When beryllium zinc telluride (BeZnTe2) (R3m, #160) ((0001) in-plane biaxial strain of +3%) is calculated with PET-OMAD-S (machine-learned potential), the average volume per atom is 26.2 Å³ per atom. We ran r²SCAN on Ca2Mn12P7 (P-6) and found that its average volume per atom is 14.5 Å³ per atom. We ran r²SCAN on Y2Cu4Ga3Al (P-4m2) and found that its average volume per atom is 16.8 Å³ per atom. When zirconium osmium silicide (ZrOsSi) (P-62m, #189) is calculated with r²SCAN, the average volume per atom is 15.9 Å³ per atom.